Within r2SCAN, SrCaFeNbO₆ in C2/c is found to have a maximum on-site magnetic moment of 3.84 Bohr magnetons, a μ_0M_s of 0.00 T and an E(lowest non-FM order) − E(FM) of -185 meV per magnetic atom.
NaSr₂LaS₄ in P2/m was studied in HSE06, where its calculated energy gap equals 2.61 eV.
Tl2InPuCl8 in P2/m was studied in r2SCAN+rVV10, where its Pu spin moment magnitude (with SOC) equals 4.53 Bohr magnetons and its net spin magnetic moment including spin–orbit interaction equals 4.85 μB per formula unit.
Within r2SCAN, In₂GaAlSb₄ in I4̄ is found to have a directional harmonic mean hole mass ⟨1/mh*⟩⁻¹ of 0.086 mₑ and an ω_max(Γ) of the simulation cell of 308.2 cm^-1.
Ba2CrF6 in P21/c was studied in r2SCAN+U, where its mean Bader effective charge QB of Ba equals 1.73 e, its mean Bader effective charge QB of Cr equals 1.55 e and its mean Bader effective charge QB of F equals -0.83 e.
Ba₈AuO₂ in C2/m was studied in r2SCAN+rVV10, where its single-crystal elastic constant C46 equals -1.3 GPa.
Within r2SCAN with HSE06 band edges, Cl_O in strontium indium oxide in Pnma (4c position, (x, y, z) = (0.48, 0.25, 0.28), growth chemical potentials minimizing the defect's E_form) (remark: further charges may be stable) is found to have a defect formation energy at the valence band maximum (q = 0) of 2.81 eV.
Tl₂PbHfS₄ in C2/c (calculated at 300 K) was studied in r2SCAN+rVV10, where its phonon frequency below which 50% of the heat is carried equals 24 cm^-1 and its phonon frequency below which 90% of the heat is carried equals 90 cm^-1.
Within PBEsol, Ta₉C₅ in R3̄m is found to have a modulus of rigidity (G) of 152 GPa and an elastic modulus of 385 GPa.
Within MS-PBEl, LaLu₅IrSe₂ in Amm2 is found to have an electronic density of states near the Fermi level (within about 0.2 eV) of 0.745 states/eV per atom.
AgAuSe₄ in P2/c (calculated at 600 K) was studied in r2SCAN, where its lattice thermal conductivity (kL) equals 0.71 W/(m·K), its phonon thermal conductivity of the isotopically pure crystal equals 0.71 W/(m·K), its κL at 100 nm grain size equals 0.58 W/(m·K), its phonon thermal diffusivity equals 0.41 mm²/s, its constant-volume volumetric heat capacity ρc_v equals 1.71 MJ/(m³ K) and its heat-capacity-weighted anharmonic linewidth-to-frequency ratio in percent equals 7.6.
Within r2SCAN+rVV10, CsRb₂AlSb₂ in Ibam is found to have an Al–Sb nearest-neighbor distance of 2.76 Å, a Rb–Sb nearest-neighbor distance of 3.56 Å and a NN Cs–Cs separation of 3.65 Å.
Within r2SCAN+rVV10, Si₀.₅₃Ca₀.₄₇O₁.₅₃ glass (remark: a learned potential made the glass) is found to have a phonon heat capacity Cv(500 K) in the harmonic approximation of 0.905 J g⁻¹ K⁻¹ and a phonon heat capacity Cv(600 K) in the harmonic approximation of 0.950 J g⁻¹ K⁻¹.
Within HSE06, zinc orthogermanate in Imma is found to have a mass density of 6.058 g cm⁻³, a ⟨dNN⟩ of 1.922 Å, an a-axis length of 5.874 Å, a lattice parameter b of 5.878 Å, a lattice parameter c of 8.491 Å and a mean distance d_avg of the 6 nearest atoms from the Ge site of 1.921 Å. Measurements on Zn2GeO4 (R-3) find a density of 4.823 g/cm³.
Sr₂GaBiAs in P2₁/m was studied in r2SCAN+rVV10, where its As 4p partial density of states at the Fermi level per eV per As atom equals 0.22.
BaCaZnSb2 in Cmc21 (on the lattice of BaCaZnBi2) was studied in Hartree-Fock, where its calculated energy gap equals 5.21 eV.
Within r2SCAN, CuMo₂SbO₈ in C2/c is found to have a magnitude of the Mo quadrupole coupling constant of 5.22 MHz, a highest nuclear quadrupole resonance frequency of molybdenum of 1.45 MHz, a Sb-site Vzz of -34.9 ×10²¹ V/m², a quadrupole asymmetry parameter for antimony of 0.34, a magnitude of the Sb quadrupole coupling constant of 459 MHz and a highest nuclear quadrupole resonance frequency of antimony of 135 MHz.
HfZrFe₂ in P4/mmm was studied in r2SCAN, where its K0 equals 139 GPa.
Within r2SCAN+rVV10 with HSE06 band edges, the 2D heterostructure MoTeS/MoSTe (remark: unreliable, as it has next to no gap; this method failed a lab check: barrier for holes) is found to have a valence band offset Ev(MoSTe) − Ev(MoTeS) of 1.13 eV.
Within r2SCAN+rVV10 with HSE06 band edges, Ti(0001) deposited on rock salt-type MgO(001) is found to have an n-type SBH of 1.96 eV.
Sc₂CdIn in Fm3̄m was studied in r2SCAN, where its lowest zone-center optical phonon frequency (negative if imaginary) equals 114.5 cm^-1.
Within r2SCAN+U, Ra₄Mo₃O₁₀ in Immm is found to have a calculated fundamental gap including spin–orbit effects of 0.00 eV.
Within LDA, BaMg₂P₂ in Fddd is found to have a volume of 24.2 A^3/atom.
Within r2SCAN, CaNi2Ga in R-3m is found to have a spectral extent of optical hyperbolicity of 0.34 eV and an average interband ε₂ between 800 and 2500 nm of 11.